DFT results

Sr2CuO3 in Immm was studied in r2SCAN, for the best-conducting or the mean polarisation, where its ħω at interband Im ε = 1 (best-conducting or mean polarization) equals 2.93 eV and its lowest plasmon excitation energy (polarization-averaged or polarized along the best-conducting direction) equals 2.10 eV.
trigonal CaAgI in P-3m1 was studied in r2SCAN+rVV10, for the best-conducting or the mean polarisation, where its ħω at interband Im ε = 1 (best-conducting or mean polarization) equals 0.82 eV and its lowest plasmon excitation energy (polarization-averaged or polarized along the best-conducting direction) equals 0.87 eV.
Within r2SCAN, for the best-conducting or the mean polarisation, K2Ag2Cl in P4/mmm is found to have a ħω at interband Im ε = 1 (best-conducting or mean polarization) of 4.05 eV and a lowest plasmon excitation energy (polarization-averaged or polarized along the best-conducting direction) of 3.41 eV.
Within r2SCAN+rVV10, for the best-conducting or the mean polarisation, SrZn2Sb2 in P-3m1 is found to have a ħω at interband Im ε = 1 (best-conducting or mean polarization) of 1.09 eV.
tetragonal Sr2CoScPO3 in P4/nmm was studied in r2SCAN, for the best-conducting or the mean polarisation, where its ħω at interband Im ε = 1 (best-conducting or mean polarization) equals 0.89 eV.